Computed values

We ran phonons alone in PBEsol, with the spins held in order, at 300 K on the thorium manganese germanide ThMn2Ge2 (space group I4/mmm) (remark: relaxed again to a volume 8% smaller than its try's) and found that its phonon-limited mean free path of electrons at 300 K is 3.9 nm and its phonon-limited resistivity at 300 K is 68.22 μΩ cm.